Calculated properties

Mg3CuGe2 (Pnma) by DFT-r2SCAN → average Bader charge of Mg 1.57 e, average Bader charge of Cu -0.97 e, average Bader charge of Ge -1.87 e
La6CoIr2 (P21/c) by DFT-r2SCAN → average Bader charge of La 0.95 e, average Bader charge of Co -1.49 e, average Bader charge of Ir -2.12 e